DFT results

When barium scandium iridium oxide (Ba2ScIrO6) (space group Fm-3m) is calculated with r²SCAN, the shear modulus μ is 93 GPa and the elastic modulus is 234 GPa.

We ran r²SCAN on cesium barium magnesium hydride (Cs2BaMgH6) (space group Fm-3m) and found that its shear modulus μ is 16 GPa and its elastic modulus is 39 GPa.

When RaNiO3 (space group R-3m) is calculated with r2SCAN+U, the shear modulus μ is 63 GPa and the elastic modulus is 156 GPa.

We ran r²SCAN on LaAg5 (space group P6/mmm) and found that its shear modulus μ is 26.9 GPa, its elastic modulus is 73.0 GPa, its Poisson ratio is 0.36, its calculated density is 8.84 g cm⁻³, its bulk modulus of elasticity is 83.9 GPa and its universal anisotropy index A^U is 0.09.

When the Sc-Zr-Pt compound Sc2Zr3Pt3 (space group P6_3/mcm) is calculated with r²SCAN, the shear modulus μ is 26.1 GPa and the elastic modulus is 73.5 GPa.

We ran r²SCAN on the Zr-Rh-Al compound ZrRh6Al5 (space group Cmmm) and found that its shear modulus μ is 77.1 GPa, its elastic modulus is 206 GPa, its Poisson ratio is 0.33, its calculated density is 8.32 g cm⁻³, its bulk modulus of elasticity is 205 GPa and its universal anisotropy index A^U is 1.7.

We ran r2SCAN+rVV10 on thallium tantalum sulfide (Tl3TaS4) (space group I-43m) and found that its shear modulus μ is 6.9 GPa, its elastic modulus is 19.2 GPa, its Poisson ratio is 0.38, its calculated density is 6.84 g cm⁻³, its bulk modulus of elasticity is 27.7 GPa and its universal anisotropy index A^U is 11.

We ran r2SCAN+U on Ni4GeVO8 (space group I-4m2) and found that its shear modulus μ is 79.0 GPa, its elastic modulus is 210 GPa, its Poisson ratio is 0.33, its calculated density is 5.73 g cm⁻³, its bulk modulus of elasticity is 203 GPa and its universal anisotropy index A^U is 0.17.

We ran r²SCAN on Magnéli phase Ti9O17 and found that its shear modulus μ is 100 GPa and its elastic modulus is 258 GPa.

When KNaCuP2O7 (space group P2_1/c) is calculated with r²SCAN, the shear modulus μ is 22.5 GPa, the elastic modulus is 57.4 GPa, the Poisson ratio is 0.28, the calculated density is 3.02 g cm⁻³, the bulk modulus of elasticity is 37.2 GPa and the universal anisotropy index A^U is 1.2.

We ran r²SCAN on Sc2PS (space group R-3m) and found that its shear modulus μ is 71.0 GPa, its elastic modulus is 173 GPa, its Poisson ratio is 0.22, its calculated density is 3.47 g cm⁻³, its bulk modulus of elasticity is 102 GPa and its universal anisotropy index A^U is 0.35.

When yttrium nickel silicide (Y2Ni3Si) (space group R-3m) is calculated with r²SCAN, the shear modulus μ is 60.0 GPa, the elastic modulus is 156 GPa, the Poisson ratio is 0.30, the calculated density is 6.84 g cm⁻³, the bulk modulus of elasticity is 127 GPa and the universal anisotropy index A^U is 0.46.

When the Ba-Pt-Cu-Zn compound Ba4Pt2CuZn (space group P-6m2) is calculated with r2SCAN+rVV10, the shear modulus μ is 6.9 GPa, the elastic modulus is 18.7 GPa, the Poisson ratio is 0.36, the calculated density is 6.08 g cm⁻³, the bulk modulus of elasticity is 20.2 GPa and the universal anisotropy index A^U is 6.1.

When samarium platinum germanide (Sm2Pt3Ge5) (space group Ibam) is calculated with r²SCAN, the shear modulus μ is 44 GPa.

We ran r²SCAN on the Ta-Co-Zn compound TaCoZn (space group Cmcm) and found that its shear modulus μ is 82.9 GPa, its elastic modulus is 220 GPa, its Poisson ratio is 0.33, its calculated density is 12.3 g cm⁻³, its bulk modulus of elasticity is 209 GPa and its universal anisotropy index A^U is 0.77.

When the Pd-Ag-Au compound Pd4Ag2Au3 (space group C2/m) is calculated with r²SCAN, the shear modulus μ is 41.8 GPa, the elastic modulus is 115 GPa, the Poisson ratio is 0.38, the calculated density is 14 g cm⁻³, the bulk modulus of elasticity is 154 GPa and the universal anisotropy index A^U is 1.4.

We ran r2SCAN+rVV10 on V5Te8 (space group C2/m) and found that its shear modulus μ is 34.7 GPa, its elastic modulus is 85.7 GPa, its Poisson ratio is 0.24, its calculated density is 6.57 g cm⁻³, its bulk modulus of elasticity is 53.5 GPa and its universal anisotropy index A^U is 0.40.

When Mn3PdN antiperovskite is calculated with r²SCAN, the shear modulus μ is 76.4 GPa, the elastic modulus is 193 GPa, the Poisson ratio is 0.26, the calculated density is 7.52 g cm⁻³, the bulk modulus of elasticity is 136 GPa and the universal anisotropy index A^U is 0.01.

When scandium titanium nitride (Sc4Ti20N13) (space group C2/m) is calculated with r²SCAN, the shear modulus μ is 128 GPa and the elastic modulus is 317 GPa.

We ran r²SCAN on Yb2(C2O4)(HPO3)2·4H2O (space group P-1) and found that its shear modulus μ is 26.7 GPa, its elastic modulus is 68.2 GPa, its Poisson ratio is 0.28, its calculated density is 3.65 g cm⁻³, its bulk modulus of elasticity is 45.2 GPa and its universal anisotropy index A^U is 1.7.

When Heusler ScPd2In (space group Fm-3m) is calculated with r²SCAN, the shear modulus μ is 44.0 GPa, the elastic modulus is 119 GPa, the Poisson ratio is 0.35, the calculated density is 8.88 g cm⁻³, the bulk modulus of elasticity is 133 GPa and the universal anisotropy index A^U is 1.3.

We ran r²SCAN on yttrium copper germanide (Y3Cu2Ge4) (space group C2/m) and found that its shear modulus μ is 59.6 GPa, its elastic modulus is 148 GPa, its Poisson ratio is 0.24, its calculated density is 6.42 g cm⁻³, its bulk modulus of elasticity is 91.3 GPa and its universal anisotropy index A^U is 0.20.

When barium copper fluoride (BaCuF4) (space group Cmc2_1) is calculated with r²SCAN, the shear modulus μ is 26.2 GPa, the elastic modulus is 68.8 GPa, the Poisson ratio is 0.31, the calculated density is 5.34 g cm⁻³, the bulk modulus of elasticity is 61.0 GPa and the universal anisotropy index A^U is 0.43.

When CuNiSbS4 (space group Imma) is calculated with r²SCAN, the shear modulus μ is 44.1 GPa, the elastic modulus is 113 GPa, the Poisson ratio is 0.28, the calculated density is 4.77 g cm⁻³, the bulk modulus of elasticity is 85.4 GPa and the universal anisotropy index A^U is 0.48.

We ran r²SCAN on Ti2Ni8IrPtAl4 (space group Pmmm) and found that its shear modulus μ is 95 GPa and its elastic modulus is 247 GPa.

When protactinium tantalum chloride (PaTa6Cl18) (space group R-3) is calculated with r2SCAN+rVV10, the shear modulus μ is 15.4 GPa, the elastic modulus is 36.7 GPa, the Poisson ratio is 0.19, the calculated density is 5.11 g cm⁻³, the bulk modulus of elasticity is 19.7 GPa and the universal anisotropy index A^U is 1.0.

When Mo3Sb5Te2 (space group I4/mmm) is calculated with r2SCAN+rVV10, the shear modulus μ is 86 GPa and the elastic modulus is 209 GPa.

We ran r2SCAN+rVV10 on gamma-SeO2 (space group Pmc2_1) and found that its shear modulus μ is 17 GPa and its elastic modulus is 44 GPa.

We ran r²SCAN on tungsten rhenium carbide (W7ReC8) (space group P-6m2) and found that its shear modulus μ is 314 GPa and its elastic modulus is 751 GPa.

We ran r²SCAN on Sc3ON2 (space group Immm) and found that its shear modulus μ is 157 GPa, its elastic modulus is 376 GPa, its Poisson ratio is 0.20, its calculated density is 4.42 g cm⁻³, its bulk modulus of elasticity is 206 GPa and its universal anisotropy index A^U is 0.00.

We ran r²SCAN on Sc2Zr2SbAs (space group I4mm) and found that its shear modulus μ is 46.4 GPa, its elastic modulus is 119 GPa, its Poisson ratio is 0.29, its calculated density is 6.05 g cm⁻³, its bulk modulus of elasticity is 92.0 GPa and its universal anisotropy index A^U is 0.84.

When Sr2AlSbSe5 (space group Cmc21) is calculated with r2SCAN+rVV10, the shear modulus μ is 24.0 GPa, the elastic modulus is 61.0 GPa, the Poisson ratio is 0.27, the calculated density is 4.94 g cm⁻³, the bulk modulus of elasticity is 44.2 GPa and the universal anisotropy index A^U is 0.46.